DFT results

Y2SbTe in P4/mmm was studied in TM, where its unit cell volume equals 114.8 Å³, its number of formula units Z equals 1 and its volume per atom equals 28.71 Å³.
Within PBEsol, Sc2SnAs in R-3m is found to have a unit cell volume (hexagonal axes, Z = 3) of 263.4 Å³.
AlSbSiO6 in Pna21, orthorhombic was studied in r2SCAN+rVV10, where its unit cell volume equals 372.2 Å³, its number of formula units Z equals 4 and its volume per atom equals 10.34 Å³.
Within r²SCAN, V2BiYO8 in I-4m2, tetragonal is found to have a unit cell volume (24 atoms) of 332.6 Å³.
Cu2CaSrAs2 in P-3m1, trigonal was studied in HSE06, where its unit cell volume equals 127.8 Å³, its number of formula units Z equals 1 and its volume per atom equals 21.30 Å³.
Within r²SCAN, NaCs2As3O9 in P213, cubic is found to have a unit cell volume (60 atoms) of 1152 Å³ and a volume per atom of 19.20 Å³.
SnCaN2 in Pna21, orthorhombic was studied in r²SCAN, where its unit cell volume (Z = 4) equals 263.8 Å³.
CsS2O6F in P1, triclinic was studied in HSE06, where its unit cell volume equals 228.1 Å³ and its number of atoms in the cell equals 10.
ZrNb2N in P4/nmm was studied in TM, where its unit cell volume equals 122.1 Å³, its number of atoms in the cell equals 8 and its volume per atom equals 15.26 Å³.
Within r2SCAN+D4, GaOBr in Pca21, orthorhombic is found to have a unit cell volume (12 atoms) of 256.1 Å³.
Within r²SCAN, Ti3Na2O7 in P21/m, monoclinic is found to have a unit cell volume of 289.4 Å³, a number of atoms in the cell of 24 and a volume per atom of 12.06 Å³.
SnO2 in C2/m, monoclinic was studied in PBEsol, where its unit cell volume equals 231.6 Å³, its number of formula units Z equals 6 and its volume per atom equals 12.87 Å³.
ZrSSe in P-3m1, trigonal was studied in optB88-vdW, where its unit cell volume equals 146.8 Å³ and its number of formula units Z equals 2.
Rb3Te2Se in P3, trigonal was studied in SevenNet-0+D3(BJ) (machine-learned potential) (remark: doubtful: it relaxed to a cell whose proportions differ from the given one's by over 8%), where its unit cell volume equals 499.6 Å³ and its number of atoms in the cell equals 12.
MnZn3PrN4 in P-42m, tetragonal was studied in r²SCAN, where its unit cell volume (9 atoms) equals 126.8 Å³ and its volume per atom equals 14.09 Å³.
Within HSE06, SnZn5Ca3Li3 in Imm2, orthorhombic is found to have a unit cell volume (Z = 2) of 521.1 Å³.
ZnCd2S2Se in Cmc21, orthorhombic was studied in MACE-MPA-0 (machine-learned potential), where its unit cell volume (24 atoms) equals 607.9 Å³.
Within vdW-DF2, hexagonal La2O3 in P-3m1, trigonal is found to have a unit cell volume (Z = 1) of 88.20 Å³.
Within PBE, Ni4DyC in P6/mmm, hexagonal is found to have a unit cell volume (12 atoms) of 146.0 Å³.
Within HSE06, Sc3Y3C2 in C2, monoclinic is found to have a unit cell volume of 360.3 Å³ and a number of atoms in the cell of 16.
Ga4Pb4GeS12 in P-421c, tetragonal was studied in r2SCAN+rVV10, where its unit cell volume equals 982.0 Å³ and its number of atoms in the cell equals 42.
Within HSE06, ReO3-type WO3 is found to have a unit cell volume (4 atoms) of 54.43 Å³ and a volume per atom of 13.61 Å³.
Within PBE, HfCaO2Te in I4mm, tetragonal is found to have a unit cell volume (Z = 2) of 179.0 Å³.
Al3GaIn4As8 in I-4m2, tetragonal was studied in r²SCAN, where its unit cell volume equals 815.9 Å³ and its number of formula units Z equals 2.